Simulation summary

formula, space group, functional, result
tetragonal CaPb4O5, I4/m, r²SCAN, cell volume V (20 atoms) 369.8 Å³; volume per atom 18.49 Å³
Zr2AgZn6, P6/mmm, GGA-PBEsol, cell volume V 143.6 Å³; number of atoms in the cell 9
rhombohedral Pt3SO5, R3, r²SCAN+D3(BJ), cell volume V (hexagonal axes) 347.1 Å³; number of atoms in the cell 27
SrYInSnO6, R3, r²SCAN+D3(BJ)-ATM, cell volume V (hexagonal axes) 421.0 Å³; number of formula units Z 3; volume per atom 14.03 Å³
monoclinic Mn2Fe2OsF15, C2/c, r²SCAN+U, cell volume V 1050 Å³; number of atoms in the cell 80
trigonal ordered Mg0.5Cd0.5Se0.5Te0.5, P3m1, PET-MAD-S 1.6 (machine-learned potential), cell volume V (4 atoms) 124.3 Å³; volume per atom 31.07 Å³
orthorhombic AlBN2, Pmma, rev-vdW-DF2, cell volume V 93.37 Å³; number of formula units Z 2
rhombohedral CuTcO4, R-3, r²SCAN+U+rVV10, cell volume V (hexagonal axes) 582.5 Å³; number of atoms in the cell 36; volume per atom 16.18 Å³